MnFeBi in P-62m
functional: PET-OMat-S (machine-learned potential)
unit cell volume (9 atoms): 161.1 Å³

Pb3GeO4 in Cm
functional: rev-vdW-DF2
conventional cell volume (Z = 2): 287.8 Å³
volume per atom: 17.99 Å³